1. trigonal AlInP2 (space group P3m1, no. 156), ε_biax = -0.8% in the (0001) plane: PBEsol hole eff. mass (directional harmonic avg.) 0.295 m_0, Voigt–Reuss–Hill shear modulus 37.06 GPa, Young's modulus (Voigt–Reuss–Hill average) 96.18 GPa, C11 132.8 GPa, C12 57.56 GPa
2. w-BN, ε_biax = +2% in the (10-10) plane: GW (G₀W₀@PBE) computed bandgap energy 6.71 eV; vs lab value: unstrained BN (hexagonal, P63/mmc): band gap = 5.96 eV (quasi-direct)
3. orthorhombic WCs2O4 (space group Pnma, no. 62): r²SCAN cell volume per atom 23.5 Å3/atom
4. monoclinic Ta2PtS6 (space group C2/m, no. 12): rev-vdW-DF2 cell volume per atom 19.4 Å3/atom
5. KLiSi2O5 (space group P21): r²SCAN magnetic moment 0.00 μB per atom
6. cubic Tl2SiF6 (space group Fm-3m, no. 225): PBEsol minimum optical phonon frequency ω_min at the Γ point (imaginary modes negative) 43.77 cm^-1
7. orthorhombic CdTmCsTe3 (space group Cmcm, no. 63): r²SCAN density ρ 5.85 g/cm3, formation energy ΔEcp relative to the most competing phases -14 meV per atom; vs lab value: density = 6.036 g/cm³ (orthorhombic, calculated from X-ray cell)
8. rock-salt RbCl (space group Fm-3m): LDA static dielectric constant 4.8; vs lab value: static permittivity = 5 (NaCl type)
9. Cu3Au-type Pt3Sc: rSCAN density of states within about 0.2 eV of the Fermi energy 0.659 states/eV per atom, avg. Fermi velocity vF 4.110 10⁵ m/s
10. orthorhombic Al3La2Ge4 (space group Cmce, no. 64): PBEsol, quasi-harmonic to first order average linear thermal expansion coefficient from 300 to 1000 K calculated with PBEsol 16.2 10⁻⁶/K, average linear thermal expansion coefficient at 300 K (PBEsol) 15.7 10⁻⁶/K, Grüneisen γ (PBEsol, 300 K) 1.84, PBEsol thermal pressure coefficient at 300 K 3.58 MPa/K
11. vacancy-ordered double perovskite Tl2ZrCl6 (space group Fm-3m): r2SCAN+rVV10 magnetic moment 0.00 μB per atom
12. Mn2O3 (space group Iba2): r2SCAN+U computed bandgap energy 1.35 eV; vs lab value: Mn2O3 (ζ, perovskite, P-1): band gap = 0.45 eV (direct)
13. Na2ThP2 (space group P-3m1): r2SCAN+rVV10 density ρ 4.64 g/cm3, formation energy ΔEcp relative to the most competing phases -17 meV per atom, cohesive energy 4.17 eV/atom
14. tetragonal Tl2Dy3 (space group P4/mbm, no. 127): PBE density ρ 10.20 g/cm3, formation energy ΔEcp relative to the most competing phases 53 meV per atom, density of states at the Fermi level 1.01 per eV per atom
15. cubic SnS (space group Fm-3m, no. 225), in the unit cell of PbS: rev-vdW-DF2 computed bandgap energy 0.00 eV; vs lab value: unstrained SnS (Pnma): band gap = 1.1 eV
16. hexagonal ZrBaSe3: rev-vdW-DF2 cell volume per atom 27.9 Å3/atom
17. tetragonal Ag2K5Se2Cl3 (space group I4/mmm, no. 139): HSE06 computed bandgap energy 1.80 eV
18. perovskite CdCsF3, uniaxial strain ε = -1% along [110]: PBE E_strained − E_unstrained 0.351 meV per atom, uniaxial stress (+ tensile, − compressive) -0.602 GPa
19. hcp Li: PET-OMAD-S (machine-learned potential) minimum optical phonon frequency ω_min at the Γ point (imaginary modes negative) 126.2 cm^-1
20. orthorhombic GaSCl (space group Pnnm, no. 58): r2SCAN+D4 magnetic moment 0.00 μB per atom
21. rhombohedral Sn2NaAs2 (space group R-3m, no. 166): r²SCAN signed spin polarisation of the current (majority +, minority −) 0.0 %, minimum plasma energy ħω_p over all directions 1.85 eV, largest plasma energy ħω_p along any direction 2.98 eV, resistivity–MFP product 35.4 10⁻¹⁶ Ω m², ρ × λ (best axis) 29.4 10⁻¹⁶ Ω m², product of bulk resistivity and mean free path along the least favourable axis 60.6 10⁻¹⁶ Ω m²
22. cubic Be2CuPt (space group Fm-3m, no. 225): r2SCAN with the coupling to phonons electronic heat capacity coefficient γel (r2SCAN functional) 4.15 mJ/(mol K²)
23. rhombohedral La2ON (space group R-3m, no. 166): r2SCAN+rVV10 cell volume per atom 17.6 Å3/atom
24. rhombohedral MgGeN2 (space group R-3m, no. 166): mBJ average electron effective mass 0.45 m_0
25. TlBiO2 (space group P2/c): HSE06 computed bandgap energy 2.58 eV
26. trigonal CeOS (space group P3m1, no. 156), freestanding sheet, 2 ML: MACE-MPA-0+D3(BJ) (machine-learned potential) cleavage energy 0.29 J/m²
27. rhombohedral Li2CsAs (space group R-3m, no. 166): r2SCANh magnetic moment 0.00 μB per atom
28. monoclinic SnLiRbO2 (space group C2/m, no. 12): HSE06 computed direct gap Eg^dir 3.31 eV
29. monoclinic AuCuSe4 (space group P2_1/m, no. 11): r²SCAN static dielectric constant 17.8
30. PbBeF4 (space group Cmcm): HSE06+D3 computed bandgap energy 6.55 eV
31. rhombohedral Mg4SiGe (11-20) (space group R-3m, no. 166), 11.2-Å-thick slab: r2SCAN+D3(BJ) surface energy σ 1.07 J/m²
32. hexagonal Ga2Ti (space group P6/mmm, no. 191): WC (remark: doubtful) magnetic moment 0.00 μB per atom